First-principles data

According to r2SCAN, monoclinic Ca<sub>3</sub>Au<sub>4</sub>P<sub>2</sub> [No. 12] has a single-crystal elastic constant C46 of -1.5 GPa.
At the r2SCAN level, orthorhombic ScSbO<sub>4</sub> [No. 65] (at T = 600 K) shows a cubic anharmonic force as a percentage of the harmonic force at classical thermal displacements of 18, a four-phonon scattering as a percentage of all scattering of heat-carrying phonons of 7 and a tunnelling contribution as a percentage of thermal conductivity of 3.
At the r²SCAN with HSE06 band edges level, Ni on Zr's site in MgZrN2 [R-3m] (in the growth that favours it most) (remark: further charges may be stable) shows a formation energy ΔE<sub>f</sub> with the Fermi level at the center of the bandgap of 3.40 eV.
According to r²SCAN with HSE06 band edges, N on Al's site in Li3AlN2 [Ia-3] (in the growth that favours it most) has a ΔE<sub>f</sub>(q = -4) with the Fermi energy at the VBM of 17.98 eV.
According to r2SCAN, the (210) surface plane of tetragonal Ti<sub>5</sub>Si<sub>4</sub> [No. 92] has a workfunction of 4.06 eV.
According to r2SCAN, monoclinic TiAu<sub>3</sub>Zn [No. 12] has an Au–Zn nearest-neighbor distance of 2.68 Å and a Ti–Au nearest-neighbor distance of 2.78 Å.
According to r²SCAN+rVV10, orthorhombic Cs<sub>2</sub>NiP<sub>2</sub> [No. 63] has a principal EFG component V<sub>zz</sub> at the Ni site of -3.10 ×10²¹ V/m², an EFG asymmetry (Ni) of 0.07, an absolute value of the nuclear quadrupole coupling constant of nickel of 12.1 MHz, a Ni NQR frequency ν<sub>NQR</sub> (highest line) of 6.07 MHz, a principal EFG component V<sub>zz</sub> at the P site of 6.08 ×10²¹ V/m² and an EFG asymmetry (P) of 0.17.
According to r2SCAN, tetragonal CaMg<sub>30</sub>HfO<sub>32</sub> [No. 123] has an average volume per atom of 9.7 Å^3/atom.
At the r²SCAN shifted to the HSE06 gap level, monoclinic KCu(HSeO<sub>3</sub>)<sub>2</sub>Cl [No. 13] shows an absorption threshold for vertical transitions at α = 1 μm⁻¹ of 3.72 eV, a calculated excess of the optical onset over the energy gap of 0.02 eV, an absorption threshold for vertical transitions at α = 10 μm⁻¹ of 5.58 eV, a 589 nm absorption coefficient due to k-conserving transitions of 0.00 per μm and an ideal solar cell efficiency for a 0.5 μm thick absorber with direct absorption only of 0.4 %.
According to HSE06+SOC, n-type conduction in trigonal BaSrAg<sub>2</sub>P<sub>2</sub> [No. 164] has a maximum S²σ/τ at room temperature of 22 ×10¹⁰ W/(m K² s), a maximum S²σ/τ at 600 K of 41 ×10¹⁰ W/(m K² s) and a maximum S²σ/τ at 900 K of 61 ×10¹⁰ W/(m K² s).
At the r2SCAN level, tetragonal Y<sub>2</sub>AgZnAs<sub>2</sub>O<sub>2</sub> [No. 115] (at T = 300 K) (remark: metallic, and in good metals electrons carry most of the heat; the lattice part leaves out scattering by electrons, so may be too high) shows a lattice contribution to the thermal conductivity along a within one grain of size 100 nm of 2.5 W/(m K), an intragrain lattice thermal conductivity along b for a grain size of 100 nm of 2.5 W/(m K) and an intragrain lattice thermal conductivity along c for a grain size of 100 nm of 0.43 W/(m K).
According to r2SCAN, YAl7N8 [Cm] has a Δa/a (%) per 1% ΔV/V of 0.36, a per cent change in b-axis length for a unit-cell volume change of 1 per cent of 0.34 and a percent c-axis strain at 1% volumetric strain of 0.35.
According to HSE06, a Cd-on-Te antisite defect in tetragonal cadmium telluromolybdate [No. 113] has a (+/2+) defect level above the top of the valence band of 0.49 eV, a (+/2+) defect level below the bottom of the conduction band of 3.83 eV, a (0/+) defect level above the top of the valence band of 1.61 eV, a (0/+) defect level below the bottom of the conduction band of 2.71 eV, a (2−/0) defect level above the top of the valence band of 1.83 eV and a (2−/0) defect level below the bottom of the conduction band of 2.49 eV.
According to r2SCAN, monoclinic Sr<sub>3</sub>Mg<sub>4</sub>In<sub>2</sub> [No. 12] has a density of states at the Fermi energy of 0.48 per eV per atom.
According to r²SCAN shifted to the HSE06 gap, rhombohedral MnCr<sub>2</sub>HfS<sub>6</sub> [No. 146] has a n<sub>o</sub>(589 nm) of 4.08 and a refractive index n<sub>c</sub> at 589 nm of 5.10.
According to r2SCAN, tetragonal Sr<sub>3</sub>Cu<sub>2</sub>O<sub>4</sub>Cl<sub>2</sub> [No. 139] has an elastic shear modulus of 46.7 GPa, a Young's modulus E of 115 GPa, a Poisson's ratio (μ) of 0.23, a ρ of 4.95 g/cm^3, a hydrostatic bulk modulus of 59.0 GPa and an A<sub>U</sub> of 1.3.
According to r2SCAN, Ta6V3Ni3C2 [Imm2] has an average QTAIM atomic volume of Ta of 14.8 Å3, an average QTAIM atomic volume of V of 11.6 Å3, an average QTAIM atomic volume of Ni of 14.4 Å3 and an average QTAIM atomic volume of C of 10.9 Å3.
At the PET-OMat-S (machine-learned potential) level, ZnSe [Fm-3m] (+2% biaxial strain in the (001) plane) shows an elastic strain energy of 5.806 meV atom⁻¹ and a mean biaxial stress (tension positive) of 2.293 GPa.
According to r2SCAN, Ti2V3S6 [R-3] has a total magnetic moment per atom of 0.00 μ_B/atom.
According to rVV10, rhombohedral lithium zinc arsenide [No. 166] (remark: doubtful: the cell is unstable against strain in DFT) has a C11 of 117.8 GPa, a C12 of 27.68 GPa, a C13 of 1.13 GPa, a C33 of 29.92 GPa and a C44 of -13.54 GPa.
According to PBEsol+SOC, orthorhombic CaSn [No. 63] has a plasma energy ħω_p of 3.1 eV, a root-mean-square Fermi velocity of 0.43 ×10⁶ m/s, a total DOS at the Fermi level (both spins) of 0.58 per eV per atom, an EPC constant λ of 0.40, an electron-phonon coupling parameter for transport of 0.40 and a phonon energy ħω where cumulative λ<sub>tr</sub>(ω) reaches λ<sub>tr</sub>/2 of 10 meV.
According to r²SCAN with HSE06 band edges, largely disordered AlHf/a-Al<sub>2</sub>O<sub>3</sub>, interfacial oxygen 4.5 nm⁻² (remark: a learned potential made the glass; doubtful) has a Schottky barrier Φ<sub>p</sub> of 4.984 eV.
At the r2SCAN level, monoclinic Eu<sub>2</sub>Zn<sub>2</sub>P<sub>3</sub> [No. 12] shows a net magnetization of 1.12 T and a spin polarization of the density of states at the Fermi level of 62 %.
At the HSE06 level, orthorhombic CaNb<sub>2</sub>O<sub>4</sub> [No. 57] shows a calculated min. direct gap of 2.40 eV, a calculated electronic band gap E<sub>g</sub> with SOC included of 2.14 eV, a ρ of 5.52 g/cm^3 and a decomposition energy (negative if stable) of 18 meV atom⁻¹.